Crystal  Symmetry  Case  Method  Remark  Result  experimental value
Pm-3m BaMoO3(111) on P3121 GeO2(10-10)  -  -  r2SCAN+rVV10  this method failed a lab check: work of separation  interfacial work of separation 3.08 J/m^2  -
TlMnSbSe3  P2_1/m  -  r2SCAN+rVV10  -  E above hull 31 meV per atom; cohesive energy (E_coh) 3.32 eV atom⁻¹; D_calc 5.98 g/cc; heat of formation with spin-orbit effects included -0.510 eV atom⁻¹  -
SrPtNi  Imma  -  r²SCAN  -  lowest optical phonon frequency at Γ (imaginary shown as negative) 86.65 cm-1  -
CaMoB3  P2_1/m  Ca–Mo antisite pair, charge: 0  r²SCAN  -  antisite pair formation energy (nearby sites) 3.07 eV  -
ZnCdSSe  Cm  -  r2SCAN+D3(BJ)-ATM  without LO-TO splitting  highest Γ-point phonon frequency 303 cm-1  -
NaSb (10-1) surface  P2_1/c  -  r2SCAN+rVV10  -  surface energy per unit area 0.34 J/m^2  -
amorphous Te51As36Ge13  -  -  r2SCAN+D3  a learned potential made the glass  ΔE_f 0.092 eV atom⁻¹  -
ScPd9Sb2  P4/mmm  -  r²SCAN  -  ΔH_f -0.54 eV atom⁻¹  -
LaYPd4Ga2  P-6m2  -  r²SCAN  -  mean net atomic charge of La from Bader analysis 1.54 e; mean net atomic charge of Y from Bader analysis 1.77 e; mean net atomic charge of Pd from Bader analysis -0.92 e; mean net atomic charge of Ga from Bader analysis 0.19 e  -
NiAu5  C2/m  -  r²SCAN  -  ΔH_f 0.06 eV atom⁻¹  -
Ta6MnFe5  Immm  -  r²SCAN  -  plasma frequency 4.00 eV; √⟨v_F²⟩ 3.64 ×10⁵ m/s; figure of merit ρ_0λ 12.5 ×10⁻¹⁶ Ω m²; minimum plasma energy ħω_p 3.67 eV; ħω_p (max) 4.36 eV; resistivity × MFP along the best axis 10.3 ×10⁻¹⁶ Ω m²  -
Mn5Si  Amm2  -  r²SCAN  -  G 68.5 GPa; Young modulus 165 GPa; Poisson's coefficient ν 0.21; D_calc 6.35 g/cc; bulk modulus (K) 92.9 GPa; universal anisotropy index A^U 1.3  -
Ba2PtAu3Sb4  P-4m2  -  r2SCAN+rVV10  -  d_NN(Au–Sb) 2.71 angstrom; d_NN(Pt–Sb) 2.76 angstrom; d_NN(Ba–Pt) 3.57 angstrom  -
BaLa2O4  Pnma  -  r²SCAN  -  ∂P_a/∂T at constant strain at 300 K 3.1 MPa/K; b-axis thermal pressure coefficient at 300 K 3.8 MPa/K; compressive thermal stress along c per unit temperature rise in a fixed cell at 300 K 2.9 MPa/K  -
VNi2Te6  C2/m  -  LDA  -  net spin moment 0.20 μB per atom  -
ordered In0.5Ga0.5S  C2/c  -  PET-OMat-S+D3(BJ) (machine-learned potential)  -  ΔH_f -0.64 eV atom⁻¹  -
HfZnIn  P-6m2  -  r²SCAN  -  abs(C_Q) for Zn 3.47 MHz; highest pure quadrupole resonance frequency of zinc 1.04 MHz; electric field gradient V_zz at In 8.04 ×10²¹ V/m²; In-site field-gradient asymmetry parameter 0.00; abs(C_Q) for In 150 MHz; highest pure quadrupole resonance frequency of indium 25.0 MHz  -
SrMnAsO6  P312  -  r2SCAN+U  -  D(E_F) 0.20 per eV per atom  -
Ba4Mg(CN2)4F2 (001) surface  P2_1/c  BaN2 termination above C  r²SCAN  -  occupied surface-state energy relative to the VBM 0.30 eV; unoccupied surface-state position below the conduction band edge 0.56 eV; isotropic surface stress f (tensile positive) 0.1 N/m  -
TiSnPtS6  Cm  neutral S vacancy defect (next to 2 Pt and 1 Ti), 27-atom cell  r²SCAN  -  calculated largest E_g near the Fermi energy 0.587 eV; calculated energy of the lowest unoccupied state relative to the highest occupied state 0.587 eV  -
AgVF6 (102) surface  P4_2/mcm  F termination above F and F, from the bulk band edges  HSE  -  E_vac − E_CBM 6.65 eV  -
Mg2Sn2AsP3  C2  -  r2SCAN+rVV10 and r2SCAN  signs depend on the cell's orientation  e14 coefficient 0.07 C/m²; e16 coefficient -0.12 C/m²; e21 coefficient -0.09 C/m²; e22 coefficient -0.02 C/m²; e23 coefficient 0.13 C/m²; e25 coefficient 0.07 C/m²  -
La2ZnO4  Pnma  -  G0W0 with the Bethe-Salpeter equation (from r2SCAN)  -  calculated optical band gap (G0W0-BSE) 4.33 eV; lowest direct excitonic transition energy from G₀W₀ and the Bethe–Salpeter equation 4.39 eV; calculated E_b of the optical-gap exciton 0.46 eV  -
scandium arsenide (100)/LaMg2(100) interface  -  -  r2SCAN+rVV10  -  interfacial work of separation 1.34 J/m^2; d_min (film–substrate) 2.70 angstrom; ΔΦ (ScAs relative to LaMg2) 0.81 eV  -
Ba2Mg2P3  C2/m  mobile holes (h⁺)  r2SCAN+SOC  The undoped crystal's own electrons and holes change the coefficient by 10 μV/K or more up to 10¹⁸ per cm³ at 600 K and up to 10¹⁹ at 900 K, and the second set's often at heavier doping and lower temperature too. Those values, of which some even have their sign reversed, hang on the gap, and on giving electrons and holes the same relaxation time. r2SCAN usually makes a gap too narrow. HSE06 gives these bands a gap of 0.94 eV  900 K Seebeck coefficient when doped to 1e+18 carriers per cubic centimeter -90 μV K⁻¹; 900 K Seebeck coefficient when doped to 1e+19 carriers per cubic centimeter 206 μV K⁻¹; 900 K Seebeck coefficient when doped to 1e+20 carriers per cubic centimeter 237 μV K⁻¹; 900 K Seebeck coefficient when doped to 1e+21 carriers per cubic centimeter 49 μV K⁻¹  -
Tl2WO4 (thallium tungstate)  P-3m1  mobile holes (h⁺)  r2SCAN+SOC  -  600 K Seebeck coefficient when doped to 1e+18 carriers per cubic centimeter 744 μV K⁻¹; 600 K Seebeck coefficient when doped to 1e+19 carriers per cubic centimeter 545 μV K⁻¹; 600 K Seebeck coefficient when doped to 1e+20 carriers per cubic centimeter 346 μV K⁻¹; 600 K Seebeck coefficient when doped to 1e+21 carriers per cubic centimeter 143 μV K⁻¹  -
Fe2SiO4 (iron orthosilicate)  Pnma  at 300 K  r2SCAN+U  -  median v_g of heat-carrying phonons along the κ_max direction 2.6 km s⁻¹; median lifetime of heat-carrying phonons along the direction of highest thermal conductivity 3.9 ps  -
CaMg7  Fm-3m  -  r²SCAN  -  reflectivity (450 nm) 83 %; reflectivity (550 nm) 89 %; reflectivity (633 nm) 92 %; reflectivity (650 nm) 92 %  -
Cu5Au2Ga  I4/mmm  -  r²SCAN  -  number of electrons in occupied 3d states per Cu atom 9.8; centroid of the occupied Cu 3d PDOS (E_F = 0) -3.03 eV; number of electrons in occupied 5d states per Au atom 9.7; centroid of the occupied Au 5d PDOS (E_F = 0) -4.82 eV; number of electrons in occupied 4s states per Ga atom 1.3; centroid of the occupied Ga 4s PDOS (E_F = 0) -7.35 eV  -
SnTaV3O12  R3c  -  r²SCAN  -  electron effective mass m* 2.60 m0  -
Ac2NHTe  I-4m2  -  r²SCAN  -  d_NN(Ac–H) 2.50 angstrom; d_NN(Ac–N) 2.50 angstrom; d_NN(Ac–Te) 3.65 angstrom  -
tetragonal diiron boride  I4/mcm  -  optB86b-vdW  -  net spin moment 1.18 μB per atom  saturation moment per atom 1.27 μB (0 K, absolute saturation)